DFT results

1. LiNbO3-type PbNiO3, double counting: following, bands: r2scan, kelvin: 600, wavelength: 5000: r2SCAN+DMFT at 600 K with a U on the anions, paramagnetic, from the conductivity under 0.5 eV ħω_p (DMFT, σ(ω) integrated from 0 to 0.5 eV) 0.79 eV
2. ZnMn4Fe3N8 (P-4m2), double counting: fixed, bands: r2scan, kelvin: 600, wavelength: 5000: r2SCAN+DMFT at 600 K with no U on the anions and a fixed double counting, paramagnetic, from the conductivity under 0.5 eV ħω_p (DMFT, σ(ω) integrated from 0 to 0.5 eV) 3.78 eV
3. corundum-type Ti2O3 (R-3c): r2SCAN+DMFT at 600 K with no U on the anions, paramagnetic, from the conductivity under 0.5 eV ħω_p (DMFT, σ(ω) integrated from 0 to 0.5 eV) 2.11 eV
4. Pr2FeAlN4 (P21/m), double counting: following, bands: pbesol, kelvin: 600, wavelength: 633: PBEsol+DMFT at 600 K with no U on the anions, paramagnetic, from the conductivity under 0.5 eV (remark: as a metal, which may be false) ħω_p (DMFT, σ(ω) integrated from 0 to 0.5 eV) 0.79 eV